Within GGA-PBEsol, Zn3La4O9 (No. 14) is found to have a magnetic moment of 0.00 μB/atom.